First-principles data

Q: What does DFT (r2SCAN) give for orthorhombic LiAcCd2O4 in Cmcm, No. 63?
A: The volume is 13.4 Å³/atom.

Task: estimate the DFT (r2SCAN) result for orthorhombic SrMgPt in Pnma, No. 62.
Answer: mean on site force constant (Sr) 70 N/m, mean on site force constant (Mg) 67 N/m and mean on site force constant (Pt) 66 N/m

Q: What does r2SCAN with HSE06 band edges give for RuO2 on an AlGaN2 (0001) substrate (remark: this method failed its lab check)?
A: The electron barrier is 2.00 eV and the hole barrier is 2.18 eV.

Q: What does r2SCAN with HSE06 band edges give for Al_Zr in tetragonal ZrSiO4 (zirconium orthosilicate) in I41/amd, No. 141 (in the growth limit that most favours this defect)?
A: The formation energy with Fermi level at valence band top (charge +1) is 3.17 eV, the formation energy with Fermi level at valence band top (charge 0) is 3.66 eV and the formation energy with Fermi level at valence band top (charge -1) is 4.92 eV.

Q: What does DFT (r2SCAN) give for hexagonal Ho3CuGeS7 in P63, No. 173?
A: The bulk modulus is 68 GPa.

Q: What does r2SCAN+U give for triclinic CoAlW2O8 in P-1, No. 2?
A: The shear modulus is 80.9 GPa, the Young's modulus is 213 GPa, the Poisson ratio is 0.32, the density is 7.68 g/cm³, the hydrostatic bulk modulus is 190 GPa and the universal anisotropy index is 0.28.

Task: estimate the DFT (r2SCAN) result for tetragonal La2NiPd3Al4 in P-4m2, No. 115.
Answer: field gradient Vzz (La) 3.68 ×10²¹ V/m², field gradient's asymmetry (La) 0.66, quadrupole coupling size (La) 18.3 MHz, highest NQR line (La) 3.75 MHz, field gradient Vzz (Ni) 1.65 ×10²¹ V/m² and field gradient's asymmetry (Ni) 0.00

Q: What does r2SCAN+rVV10 give for Na(BF4)2 in C2/m?
A: The volume is 12.1 Å³/atom.

Task: estimate the DFT (r2SCAN) result for rhombohedral BaRh12B6 in R-3m, No. 166.
Answer: electrons per atom (filled shells, Ba 5p) 5.9, band centre from the Fermi level (filled shells, Ba 5p) -12.81 eV, electrons per atom (filled shells, Rh 4d) 8.2, band centre from the Fermi level (filled shells, Rh 4d) -3.07 eV, electrons per atom (filled shells, B 2p) 2.4 and band centre from the Fermi level (filled shells, B 2p) -4.37 eV

Task: estimate the DFT (PBEsol) result for V5Mo2 in I4/mmm (at 2.5 GPa).
Answer: volume 13.4 Å³/atom

Q: What does r2SCAN+rVV10 give for C18H14N2O2 in P-1?
A: The mean electron mass is 7.80 m_e.

Q: What does r2SCAN with HSE06 band edges give for C_Si in beta-silicon triboride (Wyck. 8i, x/a = 0.23, y/b = 0.25, z/c = 0.56)?
A: The transition level above valence band (0/-1) is 1.70 eV and the transition level below conduction band (0/-1) is 0.48 eV.

Task: estimate the DFT (r2SCAN) result for tetragonal CaNbRu in P4/nmm, No. 129.
Answer: resistivity times mean free path along worst axis 44.3 ×10⁻¹⁶ Ω m² and spin polarisation of current 28 %

Task: estimate the hybrid DFT (HSE06) result for a (10-11)-oriented surface of willemite (zinc silicate) (outermost layer O (out of ZnO), subsurface Zn, Zn, O, Si, 2 O (out of 3 O) and 3 O, from the bulk band edges).
Answer: surface ionization energy 8.64 eV

Q: What does r2SCAN with HSE06 band edges give for La on Ca's site in CaInF5 in C2/c (in the growth that favours it most)?
A: The formation energy with Fermi level in mid gap is -1.19 eV.

Q: What does DFT (r2SCAN) give for rhombohedral NiCo2MnTe6 in R3, No. 146?
A: The electrons per atom (filled shells, Ni 3d) is 8.8, the band centre from the Fermi level (filled shells, Ni 3d) is -2.49 eV, the electrons per atom (filled shells, Co 3d) is 7.9, the band centre from the Fermi level (filled shells, Co 3d) is -1.80 eV, the electrons per atom (filled shells, Mn 3d) is 5.5 and the band centre from the Fermi level (filled shells, Mn 3d) is -3.44 eV.

Q: What does r2SCAN+rVV10 give for tetragonal YMnB in P4/nmm, No. 129?
A: The bulk modulus is 80 GPa.

Q: What does DFT (r2SCAN) give for NiAgAl2 in R3m?
A: The lattice constant a is 2.814 Å, the lattice constant c is 25.53 Å, the density is 6.273 g/cm³ and the mean distance to the nearest neighbour is 2.578 Å.

Q: What does r2SCAN+U give for monoclinic Co3(C2O4)(SeO3)2 in C2/m, No. 12?
A: The field gradient Vzz (C) is 3.45 ×10²¹ V/m², the field gradient's asymmetry (C) is 0.32, the field gradient Vzz (Se) is -35.1 ×10²¹ V/m² and the field gradient's asymmetry (Se) is 0.01.

Q: What does rev-vdW-DF2 give for tetragonal ordered HfTa0.5Nb0.5C2 in I4/mmm, No. 139?
A: The density of states within about 0.4 eV of the Fermi level is 0.282 states/eV per atom.

Q: What does DFT (r2SCAN) give for monoclinic KCd4V3O12 in Cc, No. 9?
A: The mean electron mass is 3.70 m_e.

Q: What does DFT (r2SCAN) give for rankinite (tricalcium disilicate) (300 K)?
A: The cubic forces at classical thermal displacements percent of harmonic is 15, the four phonon percent of heat carrying phonons scattering is 16 and the tunnelling percent of conductivity is 39.

Q: What does DFT (r2SCAN) give for orthorhombic MgAl4 in Immm, No. 71?
A: The colour CIELAB (L*) is 95, the colour CIELAB (a*) is 0.00, the colour CIELAB (b*) is 0.00 and the colour CIELAB (C*) is 0.00.

Task: estimate the DFT (r2SCAN) result for tetragonal Cr5B3 in I4/mcm, No. 140 (remark: without LO-TO splitting).
Answer: top optical phonon 759 cm-1